Calculated properties

1. orthorhombic FeLiO4P (#63): r2SCAN+U √⟨u_a²⟩ of P at 298 K 0.064 angstrom, rms displacement u_rms of P along [010] at T = 298 K 0.062 angstrom, root mean square atomic displacement (P, ∥ c, 298 K) 0.069 angstrom, √⟨u_a²⟩ of O at 298 K 0.088 angstrom, rms displacement u_rms of O along [010] at T = 298 K 0.082 angstrom, root mean square atomic displacement (O, ∥ c, 298 K) 0.083 angstrom
2. Ba2CaB6O12 (R-3c): r2SCAN bulk/shear modulus ratio 2.66, compressional wave velocity 4.85 km s⁻¹, shear wave velocity 2.43 km s⁻¹, average acoustic velocity 2.72 km s⁻¹, T_Debye 349 K, minimum lattice thermal conductivity κ_min 1.0 W/m-K
3. monoclinic C5PbSi4 (#8): PBEsol calculated bandgap energy 0.79 eV
4. rhombohedral Cr2MnSe6Ti (#146): PET-OMat-S (machine-learned potential) C44 41.67 GPa, ν (Hill average) 0.281, longitudinal sound velocity vl (polycrystalline) 4.358 km s⁻¹, vt (polycrystal) 2.406 km s⁻¹, Debye temperature ΘD from the average sound velocity 290.6 K